Computed values

Ti2RuS4 (C2/m); DFT (r2SCAN); mean Bader charge (Ti) 1.69 e; mean Bader charge (Ru) 0.61 e; mean Bader charge (S) -0.99 e
C12H17ClN3O6 (Fdd2); r2SCAN+rVV10; mean Bader charge (C) 0.22 e; mean Bader charge (H) 0.10 e; mean Bader charge (O) -0.87 e; mean Bader charge (N) -0.76 e; mean Bader charge (Cl) 3.26 e